DFT results

LiMgGeOsO6 (space group Pnn2) / r²SCAN / magnetic moment 0.00 μB per formula unit
MnFeCo$_{3}$Ni$_{3}$ (space group R$\bar{3}$m, No. 166) / PBE (remark: another spin order may be lower) / total spin moment per formula unit 11.3 μB
Np$_{3}$Ru$_{2}$Bi (space group P4/mmm, No. 123) / PBE / total magnetic moment 11.15 μB/formula unit
K3V3O8 (space group P-3m1) / r²SCAN / net moment 0.00 μB/formula unit
Ga$_{2}$RuO$_{6}$ (space group Pbcn, No. 60) / HSE06 (remark: the magnetic order is undecided) / magnetic moment 0.00 μB/formula unit
Cs$_{2}$Cd$_{2}$O$_{3}$ (space group P2$_{1}$/c, No. 14) / r²SCAN / magnetic moment 0.00 μB per formula unit
Mn3Co2Te6 (space group R-3) / PBEsol+SOC (remark: another spin order may be lower) / magnetic moment 8.88 μB/formula unit
Mn2Fe6O11 (space group P2) / r²SCAN+rVV10 / magnetic moment 0.00 μB/formula unit
ThZrF8 (space group P-4) / r²SCAN / net magnetic moment per f.u. 0.00 Bohr magnetons
Bi$_{3}$SbTe$_{6}$ (space group R$\bar{3}$m, No. 166) / r²SCAN+rVV10 / magnetic moment 0.00 μB per formula unit
SrIr$_{3}$GaAl$_{2}$ (space group P4/nmm, No. 129) / r²SCAN+rVV10 / total magnetic moment per formula unit 0.00 μB
MnFe3AuN4 (manganese iron gold nitride) (space group R3m) / r²SCAN / total spin moment per formula unit 0.00 μB